{"compound": "FeSn2", "space_group": "Fddd, orthorhombic", "method": "DFT (r2SCAN)", "C44 [GPa]": 37.3, "C55 [GPa]": 46.2, "C66 [GPa]": 41.9}
{"compound": "GaAl3O6", "space_group": "P-1", "method": "DFT (r2SCAN)", "C24 [GPa]": 0.0, "C25 [GPa]": -3.8, "C26 [GPa]": -0.6, "C34 [GPa]": -0.3, "C35 [GPa]": -2.7, "C36 [GPa]": -0.2}